Computed values

Calculations on VOF3 (space group No. 44) with r2SCAN+D4, harmonic yield an upper bound over lower bound of the lowest forbidden phonon frequency range (DFT-r2SCAN, 1 if there is none) of 1.12, an E_ZPE (r2SCAN) of 66.6 meV/atom and a harmonic vibrational entropy at 298 K from r2SCAN of 116.5 J/(mol K).
Calculations on KPd2O3 (space group No. 166) (element: K) with PBEsol, harmonic, at constant volume yield a harmonic lattice specific heat at 298 K computed with the PBEsol functional of 118.8 J/(mol K).